Simulation summary

* Ba₃SrRu₂O₉ (#164): DFT (r2SCAN) rms vibrational amplitude of oxygen in the c direction at 298 K 0.111 angstrom, square root of the mean-square displacement (MSD) of O along an axis normal to c at 298 K 0.106 angstrom
* CdBeSe₂ (#122): r²SCAN+rVV10 crystallographic density Dx 5.30 g/cm3, ΔE vs. competing phases 23 meV/atom, cohesive energy of the solid 3.47 eV per atom
* YAg₇Ga₅ (#44): DFT (r2SCAN) 4d orbital population per Y atom (occupied states) 2.1, band center ε_4d − EF of occupied Y states -2.31 eV, 4d orbital population per Ag atom (occupied states) 9.8, band center ε_4d − EF of occupied Ag states -5.38 eV, 4s orbital population per Ga atom (occupied states) 1.2, band center ε_4s − EF of occupied Ga states -7.08 eV
* Pt₂InSb (#31): r²SCAN+rVV10 E_form -0.49 eV per atom
* C₁₃H₁₃N (#4): r²SCAN+rVV10 electron DOS effective mass 16 m₀, NC (300 K) 1.7e+21 cm^-3, splitting between the lowest and second-lowest conduction bands 0.00 eV, effective mass of holes 7.1 m₀, hole DOS mass mdh 9.4 m₀, effective valence band density of states (300 K) 7.2e+20 cm^-3
* SrHfTi₂O₇ (#119), gap: G0W0: the Bethe-Salpeter equation (on r²SCAN's bands, from G0W0's gap) calculated lowest dipole-allowed excitonic transition energy (using the G_0W_0 gap) 3.79 eV
* Ti2TaIr (P42/mmc): DFT (r2SCAN) unscreened plasma energy of the conduction electrons 3.90 eV, smallest eigenvalue of the unscreened plasma frequency tensor 3.71 eV, lowest plasmon energy 21.98 eV, plasmonic figure of merit −ε′/ε″ at 633 nm 0.07, solar absorptance at zero transmittance 37 %, visible light transmittance of a 10 nm film 14 %
* ZrIn₂Al (#119): DFT (r2SCAN) mean atoms-in-molecules (AIM) charge on Zr 1.13 e, mean atoms-in-molecules (AIM) charge on In -0.57 e, mean atoms-in-molecules (AIM) charge on Al 0.02 e
* Sr₄TiRuO₈ (#65): DFT (r2SCAN) vibrational free energy at 50 K 54 meV/atom, vibrational free energy at 100 K 52 meV/atom, vibrational free energy at 200 K 41 meV/atom, vibrational free energy at 298 K 21 meV/atom, vibrational free energy at 600 K -80 meV/atom, vibrational free energy at 1000 K -269 meV/atom
* Tl₃CoCl₅ (#140): r²SCAN+U+rVV10 net magnetization 0.00 Bohr magnetons per atom
* MgTiGa₂ (#123): DFT (r2SCAN) G-modulus 39 GPa, modulus of elasticity 102 GPa
* Ba3VO6 (Cmc21): r²SCAN shifted to the HSE06 gap n∞ 2.18, ion-clamped dielectric constant 4.77, Δn (long-wavelength limit) 0.848, birefringence at 589 nm 0.980, direct absorption edge (α = 1 μm⁻¹) 1.22 eV, calculated absorption threshold measured from the band-gap energy 0.10 eV
* GaP, nitrogen hopping between interstitial positions, q = 0, unpaired electrons: 1: DFT (r2SCAN) activation energy for 3D migration 1.42 eV
* α-FeSO₄ (#63): r²SCAN+U root mean square displacement (RMSD) of Fe along the crystallographic a axis at 298 K 0.091 angstrom, √⟨u_b²⟩ of Fe at 298 K 0.083 angstrom, rms vibrational amplitude of iron in the c direction at 298 K 0.081 angstrom, root mean square displacement (RMSD) of S along the crystallographic a axis at 298 K 0.067 angstrom, √⟨u_b²⟩ of S at 298 K 0.072 angstrom, rms vibrational amplitude of sulfur in the c direction at 298 K 0.080 angstrom
* BaWN₃ (#14): DFT (r2SCAN) G-modulus 34 GPa, modulus of elasticity 87 GPa
* α-quartz GeO₂, lithium hopping between interstitial positions, q = +1: hybrid DFT (HSE06) (remark: this method missed its lab check) migration barrier along [0 0 1] 0.19 eV